First-principles data

[r2SCAN+rVV10] BiF5 (space group I4/m): B_static = 22 GPa, K(T = 0 K) = 20 GPa, K(T = 300 K) = 13 GPa, heat capacity at constant pressure (T = 300 K) = 132.0 J/(mol K), mass-specific heat capacity at 300 K = 0.434 J/(g K)
[r2SCAN+rVV10] galena (PbS) (space group Fm-3m): B_static = 61 GPa, K(T = 0 K) = 60 GPa, K(T = 300 K) = 56 GPa, heat capacity at constant pressure (T = 300 K) = 50.8 J/(mol K), mass-specific heat capacity at 300 K = 0.212 J/(g K) [experiment: bulk modulus 52.8 GPa, heat capacity 50.2 J/(mol K) (273 K)]